BaLa2MgRu (space group P4/mmm) by DFT (r2SCAN) -> n(Ba 5p) per atom summed over filled states 5.9, centroid of the occupied Ba 5p PDOS (E_F = 0) -14.41 eV, n(La 5d) per atom summed over filled states 2.5, centroid of the occupied La 5d PDOS (E_F = 0) -1.58 eV, n(La 4f) per atom summed over filled states 0.2, centroid of the occupied La 4f PDOS (E_F = 0) -1.42 eV
GaIn₇P₈ (space group F4̄3m, No. 216), phosphorus antisite on the indium site (PIn), lattice site 4a (0 0 0), growth environment most favourable for its incorporation by r2SCAN+rVV10 with HSE06 band edges (remark: further charges may be stable) -> E_form at the VBM (q = +2) -0.21 eV, E_form at the VBM (q = +1) 0.70 eV, E_form at the VBM (q = 0) 1.86 eV